Simulation summary

Task: estimate the r2SCAN+D3(BJ) result for WSeTe [C2/m] ((100) biaxial strain, ε = -3%).
Answer: longest distance from Te to its first shell of neighbours 2.803 Å and strain normal to the (100) plane 2.738 %